C8H12Br2N5ORe in P-1 | HSE06 | calculated band gap: 3.12 eV
TiSi7C8 in P3m1 | evGW0 | calculated band gap: 3.27 eV
BaCa3Pd in Pm-3m | SCAN+rVV10 | calculated band gap: 0.00 eV
skutterudite cobalt triarsenide in Im-3, no. 204 | HSE06 | calculated band gap: 0.61 eV; vs experiment: band gap = 0.18 eV (skutterudite, polycrystal, hot-pressed, thermal gap from resistivity)
Ba2SeH2 in I4/mmm, no. 139, uniaxially strained by -1.6% along [100] | HSE06 | calculated band gap: 2.90 eV
AlCr in Fd-3m, no. 227 | HSE06 | calculated band gap: 0.00 eV
Sr2TlNaBr6 in R3, no. 146 | r2SCAN+rVV10 | calculated band gap: 4.34 eV
pyrochlore La2Hf2O7 in Fd-3m | HSE06 | calculated band gap: 5.95 eV; vs experiment: La2Hf2O7 (pyrochlore, Fd-3m): optical gap = 5.55 eV (film, indirect, annealed at 950 C, transmittance Tauc plot)
IrSbS in Pca21, (100) surface, 6.0 Å film | r²SCAN | calculated band gap: 0.51 eV
Ba2Ni9B6 in R-3c | r²SCAN | calculated band gap: 0.00 eV
Co2Eu3H12 in P-3m1, no. 164 | HSE06 | calculated band gap: 1.37 eV
SnZnCs2Cl6 in Fm-3m, no. 225 | HSE06 | calculated band gap: 2.67 eV
InRuCsH6 in P312, no. 149 | HSE06 | calculated band gap: 3.34 eV
Sr2BaF in Fd-3m, no. 227 | r2SCAN+rVV10 | calculated band gap: 0.00 eV
Ga2B2P3Sb in R3m, no. 160 | HSE06 | calculated band gap: 1.29 eV
Ir2Cu4Al9 in P-3m1 | r²SCAN | calculated band gap: 0.00 eV